DFT results

Ni3Se2 (01-12) on top of B (11-20); r2SCAN+rVV10 with HSE06 band edges (remark: this method failed a lab check: a barrier's change between two metals on one substrate); electron barrier 2.13 eV; hole barrier -0.08 eV
monolayer PtS2 supported on Nb (110); r2SCAN+rVV10 with HSE06 band edges (remark: the sheet didn't stay whole; this method failed a lab check: a barrier's change between two contacts, against spectra); electron barrier 1.989 eV; hole barrier 0.661 eV
Li (110)/Al2O3 (11−20) (corundum type) interface; r2SCAN+rVV10 with HSE06 band edges; electron barrier 2.55 eV
VPt3 deposited on SiGe (100); r2SCAN with HSE06 band edges (remark: this method failed its lab check); electron barrier 0.69 eV; hole barrier 0.35 eV
TiC(111)/4H-SiC(0001) interface with W substituted for Ti, 3.05×10¹⁴ per cm²; HSE06 hybrid DFT (remark: the cell has a built-in field; an idealized interface; the same calculation in r2SCAN failed its lab check on Si and Ge); electron barrier 1.20 eV; hole barrier 1.94 eV
RhSn2 deposited on 4H-SiC (000-1); r2SCAN with HSE06 band edges (remark: this method failed its lab check); electron barrier 1.21 eV; hole barrier 1.93 eV
monolayer WSSe (S side down) on In(101); r2SCAN+rVV10 with HSE06 band edges (remark: this method failed a lab check: a barrier's change between two contacts, against spectra); electron barrier 0.184 eV; hole barrier 1.75 eV
Fd-3m ZrW2(111) on R-3m MgB9N(0001); r2SCAN+rVV10 with HSE06 band edges (remark: this method failed a lab check: a barrier's change between two metals on one substrate); electron barrier 0.737 eV; hole barrier 1.62 eV
Nb deposited on AlP (001); r2SCAN with HSE06 band edges (remark: this method failed a lab check: a barrier's change between two contacts on one III–V crystal; this method failed a lab check: a barrier's change between two nitrides or other such compounds on Si or Ge); electron barrier 0.430 eV; hole barrier 1.83 eV
P6/mmm LaCu2(0001) on I4/mmm Sr4P2O(101); r2SCAN+rVV10 with HSE06 band edges (remark: this method failed a lab check: a barrier's change between two metals on one substrate); electron barrier 0.526 eV; hole barrier 1.38 eV
TaSi2 (10-10) on top of trigonal SiO2 (01-11), fit 2; r2SCAN+rVV10 with HSE06 band edges (remark: this method failed a lab check: a barrier's change between two metals on one substrate); electron barrier 3.11 eV; hole barrier 4.75 eV
monolayer ZrS2 supported on Bi (0001); r2SCAN+rVV10 with HSE06 band edges (remark: this method failed a lab check: a barrier's change between two contacts, against spectra); electron barrier 0.247 eV; hole barrier 1.74 eV
Fm-3m Pt(111) on P21 Te2O5(001); r2SCAN+rVV10 with HSE06 band edges (remark: this method failed a lab check: a barrier's change between two metals on one substrate); electron barrier 1.06 eV; hole barrier 2.28 eV
ScB2 (0001) on top of SrTiO3 (100), fit 3; r2SCAN+rVV10 with HSE06 band edges (remark: this method failed a lab check: a barrier's change between two metals on one substrate); electron barrier -0.00300 eV; hole barrier 3.34 eV
Y deposited on GaP (100); r2SCAN with HSE06 band edges (remark: this method failed a lab check: a barrier's change between two contacts on one III–V crystal; this method failed a lab check: a barrier's change between two nitrides or other such compounds on Si or Ge); electron barrier 0.790 eV; hole barrier 1.44 eV
bcc W (110) on top of Ca3SnO (110); r2SCAN+rVV10 with HSE06 band edges (remark: this method failed a lab check: a barrier's change between two metals on one substrate); electron barrier 0.439 eV; hole barrier -0.198 eV
Ag (111)/La-ended X1 oxyorthosilicate-type La2SiO5 (010) interface; r2SCAN+rVV10 with HSE06 band edges; electron barrier 2.81 eV
PrCd (100) on top of hexagonal GaN (11-20); r2SCAN+rVV10 with HSE06 band edges (remark: this method failed a lab check: a barrier's change between two metals on one substrate; 4f levels left out); electron barrier 1.34 eV; hole barrier 1.86 eV
Nb5N6 (10-12) on top of SiO2 (100) [P41212]; r2SCAN+rVV10 with HSE06 band edges (remark: this method failed a lab check: a barrier's change between two metals on one substrate); electron barrier 1.93 eV; hole barrier 5.63 eV
TaSi2 deposited on AlSb (001); r2SCAN with HSE06 band edges (remark: this method failed a lab check: a barrier's change between two contacts on one III–V crystal; this method failed a lab check: a barrier's change between two nitrides or other such compounds on Si or Ge); electron barrier 0.98 eV; hole barrier 0.59 eV
Au (111) on top of rhombohedral Al2O3 (01-12); r2SCAN+rVV10 with HSE06 band edges (remark: this method failed a lab check: a barrier's change between two metals on one substrate); electron barrier 4.44 eV; hole barrier 3.75 eV [experimental value: Au on Al2O3 (amorphous): Schottky barrier for electrons = 4.1 eV (ALD film on (100) Si, not crystallized, internal photoemission)]
NiSi2 deposited on GaP (110); r2SCAN with HSE06 band edges (remark: this method failed a lab check: a barrier's change between two contacts on one III–V crystal; this method failed a lab check: a barrier's change between two nitrides or other such compounds on Si or Ge); electron barrier 1.23 eV; hole barrier 1.00 eV
P4/mmm FePt(100) on Pnma ThS2(001); r2SCAN+rVV10 with HSE06 band edges (remark: this method failed a lab check: a barrier's change between two metals on one substrate); electron barrier 0.53 eV; hole barrier 1.12 eV
ErGa2 deposited on β-Ga2O3 (100); r2SCAN with HSE06 band edges (remark: this method failed its lab check; 4f levels left out); electron barrier 0.05 eV; hole barrier 4.13 eV